DFT results

tetragonal BaNb4O6(001) on top of tetragonal TiAl3(001)
functional: r2SCAN+rVV10
work of separation per unit area: 2.03 J/m2
shortest interatomic distance across the interface: 2.04 angstrom
contact potential: -0.982 eV

rhombohedral Al4C3(0001) on top of hexagonal GaN(11-20)
functional: r2SCAN+rVV10
work of separation per unit area: 1.38 J/m2
shortest interatomic distance across the interface: 1.90 angstrom
interfacial dipole shift: -0.78 eV

cubic Li2S(110) on top of tetragonal CuGaS2(101)
functional: r2SCAN+rVV10
work of separation per unit area: 0.849 J/m2
shortest interatomic distance across the interface: 2.28 angstrom
interfacial dipole shift: -1.36 eV

monoclinic TiO(20-1) on top of orthorhombic NiSi(111)
functional: r2SCAN+rVV10
work of separation per unit area: 2.89 J/m2
shortest interatomic distance across the interface: 2.00 angstrom
contact potential: -1.67 eV

6H SiC(0001)B on top of trigonal SrMg2N2(0001)
functional: r2SCAN+rVV10
work of separation per unit area: 2.79 J/m2
shortest interatomic distance across the interface: 1.66 angstrom
interfacial dipole shift: 1.19 eV

fcc Au(111) on top of cubic La2Hf2O7(110)
functional: r2SCAN+rVV10
remark: this method failed a lab check: work of separation
work of separation per unit area: 0.626 J/m2

orthorhombic Ta3N5(001) on top of zinc-blende AlSb(110)
functional: r2SCAN+rVV10
work of separation per unit area: 0.87 J/m2
shortest interatomic distance across the interface: 1.89 angstrom
interfacial dipole shift: -1.30 eV

orthorhombic BiTi8O7(010) on top of hexagonal TaSi2(10-10)
functional: r2SCAN+rVV10
work of separation per unit area: 2.43 J/m2
shortest interatomic distance across the interface: 2.17 angstrom
contact potential: -0.474 eV